DFT results

With DFT (PBE), we obtain for rhombohedral V3MoO6 (space group R3) (remark: doubtful) a unit cell volume (hexagonal axes, 30 atoms) of 303.1 Å³.

With hybrid DFT (HSE06), we obtain for hexagonal lead monotelluride (space group P6_3/mmc) a unit cell volume (Z = 2) of 140.7 Å³.

With SevenNet-0 (machine-learned potential), we obtain for tetragonal Co3Al2 (space group P4/mmm) a conventional cell volume (10 atoms) of 116.0 Å³.

With EAM (force field), we obtain for tetragonal W8Pd (space group I4/mmm) a conventional cell volume (18 atoms) of 289.6 Å³.

With DFT (r2SCAN), we obtain for tetragonal YbBi2O4I (space group P4/mmm) a unit-cell volume of 147.8 Å³ and a number of atoms in the cell of 8.

Calculations on trigonal Ga2B2N3Sb (space group P3m1) with rev-vdW-DF2 yield a unit cell volume of 109.1 Å³, a number of atoms in the cell of 8 and a volume per atom of 13.64 Å³.

With DFT (PBEsol), we obtain for tetragonal TaNbIn (space group I4mm) a volume of the conventional unit cell (Z = 2) of 112.8 Å³ and a volume per atom of 18.80 Å³.

With PET-OMAD-S (machine-learned potential), we obtain for monoclinic Mg2BeHgZn2S6 (space group C2) a unit cell volume of 483.1 Å³ and a number of atoms in the cell of 24.

With DFT (PBEsol), we obtain for PdCu4Ni2 (space group P-1) a volume of the unit cell (Z = 1) of 80.66 Å³.

Calculations on orthorhombic Mg2SnTiO6 (space group Pmm2) with DFT (LDA) yield a unit-cell volume of 125.2 Å³ and a number of atoms in the cell of 10.

Calculations on pyrite-type magnesium difluoride with DFT (r2SCAN) yield a unit cell volume of 120.2 Å³, a number of formula units Z of 4 and a volume per atom of 10.02 Å³.

Calculations on orthorhombic Ta2ZnSn (space group Pmmm) with PET-OMAD-S (machine-learned potential) yield a cell volume of 69.50 Å³ and a number of atoms in the cell of 4.

Calculations on tetragonal sulfurous anhydride (space group I4_1/amd) with rev-vdW-DF2 yield a conventional cell volume of 132.9 Å³, a number of atoms in the cell of 12 and a volume per atom of 11.07 Å³.

With SevenNet-0 (machine-learned potential), we obtain for triclinic SiGe3N4O2 (space group P1) a volume of the conventional unit cell (10 atoms) of 137.2 Å³.

With DFT (r2SCAN), we obtain for orthorhombic Sc3Co4P4 (space group Immm) a cell volume V (Z = 2) of 287.8 Å³.

With PBE+U, we obtain for orthorhombic EuAuIn (space group Pnma) a unit-cell volume (12 atoms) of 317.5 Å³.